{"formula": "BaSrAg₆In", "sg": "P3m1, trigonal", "xc": "OFR2", "unit cell volume [Å³]": 209.5, "number of formula units Z": 1}
{"formula": "Ti₃CN₂", "sg": "C2/c, monoclinic", "xc": "PBEsol", "unit cell volume (Z = 4) [Å³]": 227.6, "volume per atom [Å³]": 9.484}
{"formula": "cubic CuIr₂S₄", "xc": "r2SCAN+rVV10", "unit cell volume (56 atoms) [Å³]": 946.4}
{"formula": "IrGe", "sg": "Pnma, orthorhombic", "xc": "r2SCAN+SOC", "volume of the unit cell [Å³]": 125.0, "number of formula units Z": 4}